| Formula | Symmetry | Functional | ε_2^inter(0.5 eV) | ε_2^inter(0.75 eV) | ε_2^inter(1 eV) | ε_2^inter(1.25 eV) | ε_2^inter(1.5 eV) | ε_2^inter(2 eV) |
|---|---|---|---|---|---|---|---|---|
| Sc5AgAu4 | P4/mmm | r2SCAN | 68 | 24 | 9.0 | 5.5 | 5.9 | 5.0 |
| orthorhombic La3Cu9Zn2 | Immm | r2SCAN | 114 | 59 | 37 | 30 | 24 | 17 |